At the r2SCAN+rVV10 shifted to the HSE06 gap level, MgSb2Te4 in R-3m shows a static refractive index n(0) of 4.56, an optical dielectric constant of 20.8, a refractive index at 589 nm of 5.63, a long-wavelength birefringence of 0.273, a Δn at 589 nm of 0.910 and an optical absorption edge at 1 μm⁻¹ (direct transitions only) of 1.10 eV. At the r²SCAN level, Ba<sub>2</sub>Ag<sub>2</sub>Ga in C2/m shows an average Bader charge of Ba of 1.18 e, an average Bader charge of Ag of -0.87 e and an average Bader charge of Ga of -0.61 e.